Simulation summary

crystal  space group  case  functional  remark  result
Heusler FeCo2Si (110) surface  -  top layer FeCo2Si, then FeCo2Si  DFT-r2SCAN  -  tensile surface stress averaged over directions 3.9 N/m
oxonium nitrate  No. 33  -  DFT-HSE06  -  calculated band gap 5.91 eV
FeNdCa2O6  No. 7  -  DFT-HSE06  4f levels left out  calculated band gap 2.57 eV
Zr2MgSi  No. 123  -  PET-MAD-S 1.6 (machine-learned potential)  -  lowest optical phonon at the zone centre (negative if imaginary) 172.3 cm⁻¹
TbHBr2  No. 194  -  PBEsol, with HSE06's band energies  -  acoustic phonons' share of the electrons' resistance, to the nearest 5% 0.00 %; momentum relaxation time of electrons 6 fs; electron mobility from full matrix elements, along the best axis 13 cm²/(V s); size of the Seebeck coefficient with 10¹⁸ electrons per cm³, by that model 630 μV/K; electrons' density-of-states mass on HSE06's bands 3.89 mₑ; electron mobility in the basal plane, where the crystal is tetragonal, trigonal or hexagonal 7 cm²/(V s)
ammonium trifluoroberyllate  No. 14  holes  HSE06 + SOC  The holes are so heavy that they may hop rather than move in bands, which the calculation assumes  Seebeck coefficient at 600 K (doping 1e+18 per cm³) 858 μV/K; Seebeck coefficient at 600 K (doping 1e+19 per cm³) 660 μV/K; Seebeck coefficient at 600 K (doping 1e+20 per cm³) 461 μV/K; Seebeck coefficient at 600 K (doping 1e+21 per cm³) 263 μV/K
Zr4C3  No. 214  -  DFT-r2SCAN  -  shear modulus 123 GPa; Young's modulus 300 GPa
TaVCS2  No. 156  -  rVV10  without LO-TO splitting  highest zone-center phonon 567 cm-1
LaEuZr2O7  Imma  -  DFT-r2SCAN  -  electrons per atom (filled shells, La 5d) 1.1; band centre from the valence band top (filled shells, La 5d) -2.69 eV; electrons per atom (filled shells, La 4f) 0.2; band centre from the valence band top (filled shells, La 4f) -1.61 eV; electrons per atom (filled shells, Eu 5d) 1.1; band centre from the valence band top (filled shells, Eu 5d) -2.65 eV
SnGeSeTe  No. 160  -  DFT-PBEsol  -  volume 26.4 Å³/atom
AlGa2N3 (100) surface  No. 44  top layer AlGa2N3, then AlGa2N3, from the bulk band edges  DFT-HSE06  -  surface electron affinity 2.84 eV
SnNaBrCl2  No. 11  -  r2SCAN+rVV10  -  mean Bader charge (Na) 0.89 e; mean Bader charge (Sn) 1.29 e; mean Bader charge (Br) -0.74 e; mean Bader charge (Cl) -0.72 e